compound; symmetry; case; theory; result
hexagonal BeTaSi; No. 194; -; LDA; lowest zone-center optical phonon frequency (negative if imaginary) 115.4 1/cm
tetragonal CsLiMn2Sb2; No. 99; -; r2SCAN+rVV10; net spin moment 0.00 Bohr magnetons per atom
LuFe2; P63/mmc; -; r²SCAN; enthalpy of formation -0.04 eV/atom
ZrNbCN; P3m1; on the lattice of VNbCN; r²SCAN; "bulk resistivity × MFP, basal plane 20.99 10⁻¹⁶ Ω m²; ρ_0λ along c 13.72 10⁻¹⁶ Ω m²"